Computed values

LDA predicts that trigonal Sn2Sb2Te5 (P-3m1) has a lowest zone-centre optic mode frequency (negative when imaginary) of 31.77 cm^-1.

r2SCAN+rVV10 shifted to the HSE06 gap gives triclinic C10H5BrF6O3S (P-1) a refractive index at 589 nm for light polarized at 28° to b of 1.55, a 589 nm refractive index along an indicatrix axis inclined at 45° to a of 1.80 and a 589 nm refractive index for polarization 45° off the c-axis of 1.87.

r²SCAN gives monoclinic AuAgBa2 (P21/m) a spectral reflectance R(λ) at 450 nm of 35 %, a spectral reflectance R(λ) at 550 nm of 54 %, a spectral reflectance R(λ) at 633 nm of 57 % and a spectral reflectance R(λ) at 650 nm of 58 %.

r²SCAN gives hexagonal Pt3Ni2Y (P6/mmm) an electronic density of states N(EF) with SO coupling of 0.80 per eV per atom and an atomisation energy per atom including spin-orbit effects of 5.41 eV atom⁻¹.